Simulation summary

r²SCAN with spin–orbit coupling gives hole-type charge carriers in Ba4MgC4N8F2 (space group P21/c, #14) a 300 K Seebeck coefficient when doped to 1e+18 carriers per cubic centimeter of 604 μV K⁻¹, a 300 K Seebeck coefficient when doped to 1e+19 carriers per cubic centimeter of 407 μV K⁻¹, a 300 K Seebeck coefficient when doped to 1e+20 carriers per cubic centimeter of 222 μV K⁻¹ and a 300 K Seebeck coefficient when doped to 1e+21 carriers per cubic centimeter of 79 μV K⁻¹.
r²SCAN with spin–orbit coupling gives hole-type charge carriers in VCu3O4 (space group I-42m, #121) (remark: The undoped crystal's own electrons and holes change the coefficient by 10 μV/K or more up to 10²⁰ per cm³ at 600 K and up to 10²⁰ at 900 K, and the second set's often at heavier doping and lower temperature too. Those values, of which some even have their sign reversed, hang on the gap, and on giving electrons and holes the same relaxation time. r2SCAN usually makes a gap too narrow. HSE06 gives these bands a gap of 1.79 eV) a 300 K Seebeck coefficient when doped to 1e+18 carriers per cubic centimeter of 709 μV K⁻¹, a 300 K Seebeck coefficient when doped to 1e+19 carriers per cubic centimeter of 514 μV K⁻¹, a 300 K Seebeck coefficient when doped to 1e+20 carriers per cubic centimeter of 318 μV K⁻¹ and a 300 K Seebeck coefficient when doped to 1e+21 carriers per cubic centimeter of 141 μV K⁻¹.